r2SCAN+D3(BJ) run on CuSbSeTe (R-3m) finished: conventional cell volume (hexagonal axes) = 607.5 Å³, number of atoms in the cell = 24, volume per atom = 25.31 Å³